Simulation summary

Task: estimate the r2SCAN result for Al₃NbMo₄ (P4/mmm).
Answer: unit cell volume (Z = 1) 125.9 Å³

Q: What does PET-OMAD-S (machine-learned potential) give for SrAl2P2 (P63/mmc)?
A: The unit cell volume is 223.0 Å³, the number of formula units Z is 2 and the volume per atom is 22.30 Å³.

Task: estimate the r2SCAN result for Cs₂Sn₂Br₄ClI (Amm2).
Answer: unit cell volume 804.9 Å³, number of formula units Z 2 and volume per atom 40.25 Å³

Q: What does LDA give for CdHgZn₂Se₂S₂ (Pm)?
A: The unit cell volume is 184.3 Å³ and the number of formula units Z is 1.

Task: estimate the r2SCAN result for ScNiAs (P63mc).
Answer: unit cell volume (Z = 4) 190.7 Å³

Q: What does LDA give for La₂InGe₃Al₄ (Amm2)?
A: The unit cell volume is 409.6 Å³, the number of formula units Z is 2 and the volume per atom is 20.48 Å³.

Q: What does HSE06 give for Ga₂AlN₂Sb (Cm)?
A: The unit cell volume is 182.9 Å³ and the number of formula units Z is 2.

Q: What does r2SCAN give for Hf₆OsBi₂ (P-62m)?
A: The unit cell volume is 197.5 Å³, the number of atoms in the cell is 9 and the volume per atom is 21.94 Å³.

Q: What does MACE-MPA-0+D3(BJ) (machine-learned potential) give for WMoSe₃Te (C2/m)?
A: The unit cell volume is 518.4 Å³ and the number of formula units Z is 4.

Task: estimate the r2SCAN result for Tl3AgSe2 (P21/m).
Answer: unit cell volume 356.2 Å³, number of atoms in the cell 12 and volume per atom 29.68 Å³

Task: estimate the r2SCAN result for Co₂Ga₂Sn (P-3m1).
Answer: unit cell volume (Z = 1) 73.85 Å³

Q: What does HSE06 give for Hf2Nb3WN6 (Amm2)?
A: The unit cell volume is 257.0 Å³ and the number of formula units Z is 2.